Simulation summary

Sr3SiSe [Imma] by DFT-HSE06 → calculated bandgap energy 0.61 eV
AgSi2AsP2 [Imm2] by DFT-HSE06 → calculated bandgap energy 0.00 eV
RbLi3Ta4O12 [Im-3] by DFT-r2SCAN → calculated bandgap energy 3.40 eV
CsK2Rb2F5 [C2/m], -3% uniaxial strain along [001], other dimensions held by DFT-HSE06 → calculated bandgap energy 7.81 eV
NiRhPdPt [I-4m2] by DFT-r2SCAN → calculated bandgap energy 0.00 eV
GaNb(PO4)2(SO4) [Cc] by DFT-HSE06 → calculated bandgap energy 4.38 eV
Fe2ScCl8 [Cm] by DFT-HSE06 → calculated bandgap energy 1.58 eV
CoAuP [P4/nmm] by DFT-r2SCAN → calculated bandgap energy 0.00 eV